HSE06 run on BaGe2O5 (barium digermanate) [Cmce, no. 64], substitutional N impurity at the O site, 8f lattice site located at 0, 0.17, 0.4 finished: (0/−) thermodynamic transition level above the valence band edge = 1.64 eV, (0/−) thermodynamic transition level below the conduction band edge = 2.26 eV
r²SCAN with HSE06 band edges run on RhSbS3 [Pnma, no. 62], substitutional F impurity at the S site, 4c site (0.17, 0.25, 0.49) finished: (+/−) thermodynamic transition level above the valence band edge = 0.87 eV, (+/−) thermodynamic transition level below the conduction band edge = 0.37 eV, (−/2−) thermodynamic transition level above the valence band edge = 0.98 eV, (−/2−) thermodynamic transition level below the conduction band edge = 0.26 eV
HSE06 run on ordered In0.5Al0.5Sb [P-4m2, no. 115], Al monovacancy finished: (3+/+) thermodynamic transition level above the valence band edge = 0.02 eV, (3+/+) thermodynamic transition level below the conduction band edge = 1.24 eV, (+/2−) thermodynamic transition level above the valence band edge = 0.54 eV, (+/2−) thermodynamic transition level below the conduction band edge = 0.72 eV, (2−/3−) thermodynamic transition level above the valence band edge = 0.72 eV, (2−/3−) thermodynamic transition level below the conduction band edge = 0.54 eV
r²SCAN+rVV10 with HSE06 band edges run on MgCdTe2 [P3m1], Te on Cd's site finished: (−/2−) thermodynamic transition level above the valence band edge = 1.58 eV, (−/2−) thermodynamic transition level below the conduction band edge = 0.64 eV
HSE06 run on K2AuP [Cmcm, no. 63], interstitial K finished: (+/0) thermodynamic transition level above the valence band edge = 1.46 eV, (+/0) thermodynamic transition level below the conduction band edge = 0.04 eV
r²SCAN+rVV10 with HSE06 band edges run on SiSe2 [P21/c], interstitial Se finished: (+/0) thermodynamic transition level above the valence band edge = 0.33 eV, (+/0) thermodynamic transition level below the conduction band edge = 2.75 eV, (0/−) thermodynamic transition level above the valence band edge = 2.69 eV, (0/−) thermodynamic transition level below the conduction band edge = 0.40 eV, (−/2−) thermodynamic transition level above the valence band edge = 2.81 eV, (−/2−) thermodynamic transition level below the conduction band edge = 0.27 eV
r²SCAN with HSE06 band edges run on CsTaB2O6 [Pmn21, no. 31], substitutional Ce impurity at the Ta site finished: (+/0) thermodynamic transition level above the valence band edge = 1.25 eV, (+/0) thermodynamic transition level below the conduction band edge = 3.69 eV, (0/−) thermodynamic transition level above the valence band edge = 1.30 eV, (0/−) thermodynamic transition level below the conduction band edge = 3.63 eV, (−/2−) thermodynamic transition level above the valence band edge = 4.35 eV, (−/2−) thermodynamic transition level below the conduction band edge = 0.58 eV
HSE06 run on IrV3O9 [C2/c, no. 15], interstitial O (remark: further charges may be stable) finished: (−/2−) thermodynamic transition level above the valence band edge = 0.56 eV, (−/2−) thermodynamic transition level below the conduction band edge = 1.11 eV
r²SCAN with HSE06 band edges run on BaB2Se6 [Cmce, no. 64], substitutional F impurity at the Se site, 16g site at (0.21, 0.19, 0.59) finished: (+/0) thermodynamic transition level above the valence band edge = 0.77 eV, (+/0) thermodynamic transition level below the conduction band edge = 1.94 eV, (0/−) thermodynamic transition level above the valence band edge = 0.84 eV, (0/−) thermodynamic transition level below the conduction band edge = 1.87 eV
r²SCAN+rVV10 with HSE06 band edges run on GaSe (gallium(II) selenide) [C2/m, no. 12], substitutional As impurity at the Se site, Wyckoff 4i, at 0.34 0 0.32 in direct coordinates finished: (0/−) thermodynamic transition level above the valence band edge = 0.24 eV, (0/−) thermodynamic transition level below the conduction band edge = 1.91 eV
HSE06 run on Mg2TaN3 [C2/m, no. 12], Mg-on-Ta antisite (remark: further charges may be stable) finished: (0/−) thermodynamic transition level above the valence band edge = 0.00 eV, (0/−) thermodynamic transition level below the conduction band edge = 2.13 eV, (−/2−) thermodynamic transition level above the valence band edge = 0.01 eV, (−/2−) thermodynamic transition level below the conduction band edge = 2.12 eV, (2−/3−) thermodynamic transition level above the valence band edge = 0.03 eV, (2−/3−) thermodynamic transition level below the conduction band edge = 2.10 eV
HSE06 run on C16H15NO3S2 [P-1, no. 2], O monovacancy, Wyckoff 2i, at 0.31 0.59 0.28 in direct coordinates finished: (0/−) thermodynamic transition level above the valence band edge = 3.24 eV, (0/−) thermodynamic transition level below the conduction band edge = 0.11 eV